First-principles data

compound  space group  case  method  remark  result
Sc3GeN  P4/mbm  -  DFT (PBEsol)  -  density of states within about 0.2 eV of the Fermi energy 0.729 states/eV per atom; Hill shear modulus 76.67 GPa; isotropic Young's modulus in the Voigt–Reuss–Hill (VRH) scheme 190.5 GPa; C11 226.6 GPa; C12 76.00 GPa; C13 70.52 GPa
Pna21 LiB3O5(100) on Fd-3m ZnAl2S4(110)  -  -  r²SCAN+rVV10  -  separation work 0.99 J/m²; shortest nearest-neighbour distance across the interface 1.85 Å; interface dipole barrier -3.60 eV
In1 Mg8 Pt2  C2/m, No. 12  -  r2SCAN meta-GGA  -  absorption cross section per unit volume of a small sphere in water from 400 to 700 nm 16 μm²/μm³; absorption cross section per unit volume of a small sphere in water from 700 to 1350 nm 3.4 μm²/μm³
α-CuAlCl4  -  interstitial Cl (Cl_i)  r²SCAN with HSE06 band edges  further charges may be stable  ZPL of the conduction-band-to-defect transition (initial charge state 0) 2.40 eV; d_FC (electron capture, initial charge state 0) 0.50 eV; mean phonon energy of the q → q − 1 electron-capture transition with q = 0 37 meV; classical electron capture barrier ΔE_b (initial charge 0) 1.79 eV; peak photon energy emitted if electron capture by the 0 charge state is radiative 1.90 eV; PL FWHM (300 K, electron capture, initial charge 0) 0.41 eV